DFT results

When BaSr2In6O12 in No. 174 is calculated with DFT (r2SCAN), the phonon entropy at 50 K is 36 J/(mol K), the phonon entropy at 100 K is 130 J/(mol K), the phonon entropy at 200 K is 326 J/(mol K), the phonon entropy at 298 K is 485 J/(mol K), the phonon entropy at 600 K is 815 J/(mol K) and the phonon entropy at 1000 K is 1073 J/(mol K).